DFT results

[r2SCAN meta-GGA] W3V2 (P-1): colour CIELAB (L*) = 79, colour CIELAB (a*) = 1, colour CIELAB (b*) = 1, colour CIELAB (C*) = 2
[r2SCAN meta-GGA] Au3Rh2Ti3 (P-62m): colour CIELAB (L*) = 78, colour CIELAB (a*) = -1, colour CIELAB (b*) = 1, colour CIELAB (C*) = 1
[r2SCAN meta-GGA] Cu2SrBa2 (P4/mbm): colour CIELAB (L*) = 77, colour CIELAB (a*) = 4, colour CIELAB (b*) = 3, colour CIELAB (C*) = 5
[r2SCAN meta-GGA] InPt2RhY3Ge2 (Amm2): colour CIELAB (L*) = 74, colour CIELAB (a*) = 1, colour CIELAB (b*) = 0.00, colour CIELAB (C*) = 1
[r2SCAN meta-GGA] AlAg5Sc6 (Cmmm): colour CIELAB (L*) = 70, colour CIELAB (a*) = 4, colour CIELAB (b*) = -1, colour CIELAB (C*) = 5
[r2SCAN meta-GGA] Ga5PtHf (P4/mmm): colour CIELAB (L*) = 81, colour CIELAB (a*) = 4, colour CIELAB (b*) = 2, colour CIELAB (C*) = 4
[r²SCAN+rVV10] AuCuSr2Sb2 (P-6m2): colour CIELAB (L*) = 77, colour CIELAB (a*) = -2, colour CIELAB (b*) = 3, colour CIELAB (C*) = 4
[r2SCAN meta-GGA] Rh7Ru5 (Cmmm): colour CIELAB (L*) = 92, colour CIELAB (a*) = 0.00, colour CIELAB (b*) = 2, colour CIELAB (C*) = 2